First-principles data

Task: estimate the DFT-r2SCAN result for Tb$_{3}$Ni$_{6}$Ga$_{2}$ [No. 229].
Answer: imaginary part of the interband dielectric function at 0.5 eV 97, imaginary part of the interband dielectric function at 0.75 eV 64, imaginary part of the interband dielectric function at 1 eV 36, imaginary part of the interband dielectric function at 1.25 eV 26, imaginary part of the interband dielectric function at 1.5 eV 30 and imaginary part of the interband dielectric function at 2 eV 25

Q: What does DFT-r2SCAN give for Ta$_{2}$Rh$_{3}$Ir$_{3}$ [No. 47]?
A: The imaginary part of the interband dielectric function at 3 eV is 37 and the imaginary part of the interband dielectric function at 5 eV is 12.

Q: What does DFT-r2SCAN give for Sc$_{6}$Ru$_{5}$ [No. 71]?
A: The imaginary part of the interband dielectric function at 0.5 eV is 78, the imaginary part of the interband dielectric function at 0.75 eV is 36, the imaginary part of the interband dielectric function at 1 eV is 33, the imaginary part of the interband dielectric function at 1.25 eV is 25, the imaginary part of the interband dielectric function at 1.5 eV is 17 and the imaginary part of the interband dielectric function at 2 eV is 13.

Q: What does DFT-r2SCAN give for TaNb4V [P-3m1]?
A: The imaginary part of the interband dielectric function at 3 eV is 17 and the imaginary part of the interband dielectric function at 5 eV is 18.

Task: estimate the DFT-r2SCAN result for Ru$_{3}$Pt$_{2}$ [No. 12].
Answer: imaginary part of the interband dielectric function at 3 eV 20 and imaginary part of the interband dielectric function at 5 eV 5.1

Task: estimate the DFT-r2SCAN result for CuAgGa [No. 12].
Answer: imaginary part of the interband dielectric function at 0.5 eV 58, imaginary part of the interband dielectric function at 0.75 eV 51, imaginary part of the interband dielectric function at 1 eV 42, imaginary part of the interband dielectric function at 1.25 eV 26, imaginary part of the interband dielectric function at 1.5 eV 19 and imaginary part of the interband dielectric function at 2 eV 15

Q: What does DFT-r2SCAN give for Mg6Pd10Cu [P-31m]?
A: The imaginary part of the interband dielectric function at 0.5 eV is 62, the imaginary part of the interband dielectric function at 0.75 eV is 42, the imaginary part of the interband dielectric function at 1 eV is 27, the imaginary part of the interband dielectric function at 1.25 eV is 23, the imaginary part of the interband dielectric function at 1.5 eV is 19 and the imaginary part of the interband dielectric function at 2 eV is 14.

Q: What does DFT-r2SCAN give for Zr2RhGa [P21/m]?
A: The imaginary part of the interband dielectric function at 0.5 eV is 66, the imaginary part of the interband dielectric function at 0.75 eV is 47, the imaginary part of the interband dielectric function at 1 eV is 35, the imaginary part of the interband dielectric function at 1.25 eV is 28, the imaginary part of the interband dielectric function at 1.5 eV is 26 and the imaginary part of the interband dielectric function at 2 eV is 19.

Task: estimate the DFT-r2SCAN result for Sc$_{4}$Rh$_{2}$Cu$_{3}$ [No. 12].
Answer: imaginary part of the interband dielectric function at 0.5 eV 91, imaginary part of the interband dielectric function at 0.75 eV 57, imaginary part of the interband dielectric function at 1 eV 40, imaginary part of the interband dielectric function at 1.25 eV 28, imaginary part of the interband dielectric function at 1.5 eV 20 and imaginary part of the interband dielectric function at 2 eV 12

Task: estimate the DFT-r2SCAN result for Sr$_{4}$Pd$_{2}$Ga$_{3}$ [No. 12].
Answer: imaginary part of the interband dielectric function at 0.5 eV 76, imaginary part of the interband dielectric function at 0.75 eV 47, imaginary part of the interband dielectric function at 1 eV 31, imaginary part of the interband dielectric function at 1.25 eV 22, imaginary part of the interband dielectric function at 1.5 eV 20 and imaginary part of the interband dielectric function at 2 eV 11

Q: What does DFT-r2SCAN give for Ag$_{4}$Zn$_{5}$Al$_{2}$ [No. 10]?
A: The imaginary part of the interband dielectric function at 3 eV is 11 and the imaginary part of the interband dielectric function at 5 eV is 2.5.

Task: estimate the r²SCAN+rVV10 result for SrCoP [No. 129].
Answer: imaginary part of the interband dielectric function at 0.5 eV 32, imaginary part of the interband dielectric function at 0.75 eV 39, imaginary part of the interband dielectric function at 1 eV 36, imaginary part of the interband dielectric function at 1.25 eV 19, imaginary part of the interband dielectric function at 1.5 eV 12 and imaginary part of the interband dielectric function at 2 eV 8.9

Task: estimate the DFT-r2SCAN result for Ba$_{2}$Zn$_{5}$Si [No. 63].
Answer: imaginary part of the interband dielectric function at 0.5 eV 74, imaginary part of the interband dielectric function at 0.75 eV 44, imaginary part of the interband dielectric function at 1 eV 38, imaginary part of the interband dielectric function at 1.25 eV 29, imaginary part of the interband dielectric function at 1.5 eV 24 and imaginary part of the interband dielectric function at 2 eV 18

Task: estimate the DFT-r2SCAN result for Ca$_{3}$Ge$_{5}$ [No. 63].
Answer: imaginary part of the interband dielectric function at 3 eV 16 and imaginary part of the interband dielectric function at 5 eV 7.2

Q: What does DFT-r2SCAN give for Y$_{4}$PdAg$_{2}$Ga [No. 166]?
A: The imaginary part of the interband dielectric function at 0.5 eV is 60, the imaginary part of the interband dielectric function at 0.75 eV is 42, the imaginary part of the interband dielectric function at 1 eV is 26, the imaginary part of the interband dielectric function at 1.25 eV is 17, the imaginary part of the interband dielectric function at 1.5 eV is 12 and the imaginary part of the interband dielectric function at 2 eV is 9.5.

Q: What does DFT-r2SCAN give for LaRuZn$_{3}$ [No. 11]?
A: The imaginary part of the interband dielectric function at 3 eV is 18 and the imaginary part of the interband dielectric function at 5 eV is 7.4.

Q: What does DFT-r2SCAN give for Ba$_{2}$PtGe$_{3}$ [No. 69]?
A: The imaginary part of the interband dielectric function at 3 eV is 9.5 and the imaginary part of the interband dielectric function at 5 eV is 6.8.

Task: estimate the r²SCAN+rVV10 result for Sr2PdAs2 [C2/m].
Answer: imaginary part of the interband dielectric function at 3 eV 8.8 and imaginary part of the interband dielectric function at 5 eV 6.0

Q: What does r²SCAN+rVV10 give for Y$_{5}$SiTe$_{5}$ [No. 12]?
A: The imaginary part of the interband dielectric function at 0.5 eV is 2.0, the imaginary part of the interband dielectric function at 0.75 eV is 1.3, the imaginary part of the interband dielectric function at 1 eV is 1.7, the imaginary part of the interband dielectric function at 1.25 eV is 2.3, the imaginary part of the interband dielectric function at 1.5 eV is 5.2 and the imaginary part of the interband dielectric function at 2 eV is 5.2.

Q: What does r²SCAN+rVV10 give for Ba$_{3}$Pd$_{2}$As$_{3}$ [No. 63]?
A: The imaginary part of the interband dielectric function at 3 eV is 9.1 and the imaginary part of the interband dielectric function at 5 eV is 7.4.

Q: What does DFT-r2SCAN give for SrMgIr$_{2}$Si [No. 129]?
A: The imaginary part of the interband dielectric function at 0.5 eV is 36, the imaginary part of the interband dielectric function at 0.75 eV is 31, the imaginary part of the interband dielectric function at 1 eV is 26, the imaginary part of the interband dielectric function at 1.25 eV is 20, the imaginary part of the interband dielectric function at 1.5 eV is 19 and the imaginary part of the interband dielectric function at 2 eV is 20.

Q: What does r²SCAN+rVV10 give for AuBiSb [No. 5]?
A: The imaginary part of the interband dielectric function at 0.5 eV is 49, the imaginary part of the interband dielectric function at 0.75 eV is 40, the imaginary part of the interband dielectric function at 1 eV is 28, the imaginary part of the interband dielectric function at 1.25 eV is 29, the imaginary part of the interband dielectric function at 1.5 eV is 28 and the imaginary part of the interband dielectric function at 2 eV is 27.

Task: estimate the DFT-r2SCAN result for BaCaPd$_{2}$Zn$_{2}$ [No. 164].
Answer: imaginary part of the interband dielectric function at 0.5 eV 57, imaginary part of the interband dielectric function at 0.75 eV 33, imaginary part of the interband dielectric function at 1 eV 19, imaginary part of the interband dielectric function at 1.25 eV 18, imaginary part of the interband dielectric function at 1.5 eV 23 and imaginary part of the interband dielectric function at 2 eV 14

Q: What does DFT-r2SCAN give for Zr7Co2Pd2 [Imm2]?
A: The imaginary part of the interband dielectric function at 3 eV is 16 and the imaginary part of the interband dielectric function at 5 eV is 9.6.